First-principles data

Li2TaNbO6 in R-3 | PBE | conventional cell volume (hexagonal axes, 30 atoms): 327.9 Å³ | volume per atom: 10.93 Å³
Sc6Cd5Si in Cmmm | PBEsol | conventional cell volume (24 atoms): 489.6 Å³
SrCu2TiSe4 in No. 40 | PBEsol | volume of the unit cell: 747.4 Å³ | number of atoms in the cell: 32
AlSe in No. 225 | PET-MAD-S 1.6 (machine-learned potential) | cell volume: 157.8 Å³ | number of formula units Z: 4
Pt5SSe4Te5 in P3m1 | r²SCAN+D3(BJ) | unit cell volume: 331.8 Å³ | number of formula units Z: 1 | volume per atom: 22.12 Å³
Cr3AlB2 in No. 47 | r2SCAN | unit cell volume (Z = 2): 119.6 Å³
FeCl3 in No. 12 | r²SCAN+rVV10 | cell volume V: 371.8 Å³ | number of atoms in the cell: 16 | volume per atom: 23.24 Å³
CaBi2S4 in No. 62 | r²SCAN+rVV10 | unit-cell volume: 703.1 Å³ | number of atoms in the cell: 28
SnCN2 in No. 166 | r²SCAN+rVV10 | volume of the unit cell (hexagonal axes, Z = 3): 191.5 Å³
Pd10ZnAg in No. 12 | r²SCAN+SOC | cell volume (Z = 2): 359.2 Å³
SnSb2Te4 in No. 119 | PBEsol | unit cell volume (Z = 2): 454.8 Å³
As2Sb2S3Te3 in No. 12 | MACE-MPA-0 (machine-learned potential) | volume of the unit cell: 598.4 Å³ | number of formula units Z: 2
Zr3O in No. 167 | HSE06 | unit cell volume (hexagonal axes, Z = 6): 428.0 Å³ | volume per atom: 17.83 Å³
CdTe in No. 109 | r²SCAN+D4 | unit cell volume (Z = 4): 225.4 Å³
BaHfN2O8 in C2/m | SevenNet-0+D3(BJ) (machine-learned potential) | volume of the unit cell (Z = 2): 322.5 Å³
LuUCl8 in No. 82 | r²SCAN+U | unit-cell volume (20 atoms): 491.6 Å³